We ran r²SCAN+U on Mn2NbO6 (space group P42nm) and found that its cell volume V (Z = 2) is 189.5 Å³.
When KAuPSe3 (space group C2/m) is calculated with PBEsol, the cell volume V is 629.6 Å³ and the number of formula units Z is 4.
When tetragonal SiS2 (space group I-42d) is calculated with PET-OMAD-S (machine-learned potential), the cell volume V is 261.2 Å³ and the number of formula units Z is 4.
When YZrIn2 (space group Fm-3m) is calculated with rev-vdW-DF2, the cell volume V is 382.6 Å³ and the number of atoms in the cell is 16.